Computed values

| formula | space group | case | theory | remark | result |
|---|---|---|---|---|---|
| GaO | P41212 | O vacancy, in the growth that favours it most | r2SCAN with HSE06 band edges | - | E_form (EF at midgap) 1.14 eV |
| hexagonal Sr-Mg compound Sr2Mg17 | No. 194 | - | r2SCAN | - | 4d-projected local density of states at the Fermi level per eV per strontium atom 1.09 |
| orthorhombic MnPdSi (manganese palladium silicide) | No. 62 | - | r2SCAN | - | magnetic moment 1.09 Bohr magnetons per atom |
| hexagonal Re-Pt compound RePt5 | No. 189 | - | SCAN | - | average DOS within approximately ±0.2 eV of the Fermi level 1.151 states/eV per atom |
| monoclinic La2P3N7 | No. 15 | - | r2SCAN | - | u_rms(La) along a at 298 K 0.062 Å; rms displacement of La along the b axis at 298 K 0.062 Å; 298 K rms displacement ⟨u_c²⟩^(1/2) of lanthanum atoms 0.063 Å; u_rms(P) along a at 298 K 0.052 Å; rms displacement of P along the b axis at 298 K 0.055 Å; 298 K rms displacement ⟨u_c²⟩^(1/2) of phosphorus atoms 0.050 Å |
| orthorhombic Rh-Cu-Zn compound RhCu5Zn6 | No. 65 | - | r2SCAN | - | 4d-projected local density of states at the Fermi level per eV per rhodium atom 0.68; 3d-projected local density of states at the Fermi level per eV per copper atom 0.093; 3d-projected local density of states at the Fermi level per eV per zinc atom 0.008 |
| cubic Ag6MnGeS8 | No. 216 | - | r2SCAN | - | N(EF) 0.48 per eV per atom |
| cubic LaEuCoH6 (lanthanum europium cobalt hydride) | No. 216 | - | r2SCAN | - | magnetic moment 1.00 Bohr magnetons per atom |
| amorphous ZrO2 | - | Ni interstitial defect, average over defect sites, EF − E_VBM = 0 eV, fcc Ni reference | r2SCAN | the same calculation in HSE06 failed its lab check; a learned potential made the glass | formation energy E^f[X^q] at q = +3 -3.65 eV; formation energy E^f[X^q] at q = +2 -3.18 eV; formation energy E^f[X^q] at q = +1 -1.05 eV; formation energy E^f[X^q] at q = 0 1.94 eV |
| rhombohedral Cs3(B12H12)Cl | No. 166 | n-type carriers | HSE06 + SOC | - | (S²σ/τ)_max at T = 300 K 4.3 ×10¹⁰ W/(m K² s); (S²σ/τ)_max at T = 600 K 16 ×10¹⁰ W/(m K² s); (S²σ/τ)_max at T = 900 K 31 ×10¹⁰ W/(m K² s) |
| tetragonal Tb2NiGa4Ge2 (terbium nickel gallium germanide) | No. 139 | - | r2SCAN | 4f moments left out | magnetic moment 0.00 Bohr magnetons per atom |
| triclinic ZnGaAlTe3Se | No. 1 | - | r2SCAN+rVV10 | - | energy above the convex hull 27 meV/atom; E_coh per atom 3.25 eV/atom; crystallographic density Dx 5.17 g/cm³; formation energy per atom including spin-orbit coupling -0.571 eV/atom |
| Tl2WI2Cl4 | C2/m | - | r2SCAN+U+rVV10 | - | electron effective mass 2.30 m₀ |
| rhombohedral Sr2Hf7O16 (strontium hafnium oxide) | No. 148 | - | r2SCAN | - | elastic stiffness constant C11 319 GPa; elastic stiffness constant C12 141 GPa; elastic stiffness constant C13 128 GPa; elastic stiffness constant C33 343 GPa; elastic stiffness constant C44 107 GPa; elastic stiffness constant C14 1.1 GPa |
| monoclinic Pt4Ga3Ge (platinum gallium germanide) | No. 6 | - | r2SCAN | - | Fermi-level density of states g(EF) in the presence of SOC 0.32 per eV per atom |
| trigonal PaGeMoO6 | No. 163 | - | HSE06 | - | magnitude of the largest Mo magnetic moment within atomic spheres 1.79 μB |
| InGaAlAs3 | P3m1 | - | HSE06 | - | computed lowest direct band-gap energy E_dir 0.985 eV |
| I-Cu2WS4 | No. 121 | - | LDA | - | C33 30.25 GPa; C44 16.42 GPa; Poisson's ratio (Voigt–Reuss–Hill average) 0.231 |
| hexagonal Zr-Cu-Zn compound ZrCuZn | No. 187 | - | r2SCAN | - | unscreened intraband plasma energy 4.85 eV; lowest unscreened intraband plasma energy over electric-field directions 3.31 eV; lowest-energy plasmon 14.96 eV; LSPR quality factor −ε′/ε″ (λ = 633 nm) 0.41; solar absorptivity of the opaque material 38 %; visible light transmittance of a 10 nm film 21 % |
| ScHf4Ti | C2 | - | r2SCAN | - | elastic stiffness constant C11 170 GPa; elastic stiffness constant C12 61.7 GPa; elastic stiffness constant C13 62.9 GPa; elastic stiffness constant C22 176 GPa; elastic stiffness constant C23 59.6 GPa; elastic stiffness constant C33 182 GPa |
| monoclinic Y4PdO7 (yttrium palladium oxide) | No. 12 | - | SevenNet-0 (machine-learned potential) | - | formation energy per atom -2.99 eV/atom |
| rhombohedral ordered PbS0.4Se0.2Te0.4 | No. 166 | - | TASK | - | computed bandgap energy 1.51 eV |
| trigonal CoAs2O6 | No. 162 | - | r2SCAN+U | - | Co RMS displacement per axis at 0 K 0.041 Å; As RMS displacement per axis at 0 K 0.032 Å; O RMS displacement per axis at 0 K 0.049 Å |
| amorphous Sb24S76 | - | - | r2SCAN+rVV10 | a learned potential made the glass | constant-volume specific heat (harmonic approximation, 100 K) 0.270 J g⁻¹ K⁻¹; constant-volume specific heat (harmonic approximation, 150 K) 0.339 J g⁻¹ K⁻¹; constant-volume specific heat (harmonic approximation, 200 K) 0.381 J g⁻¹ K⁻¹; constant-volume specific heat (harmonic approximation, 250 K) 0.406 J g⁻¹ K⁻¹; constant-volume specific heat (harmonic approximation, 300 K) 0.421 J g⁻¹ K⁻¹; constant-volume specific heat (harmonic approximation, 400 K) 0.439 J g⁻¹ K⁻¹ |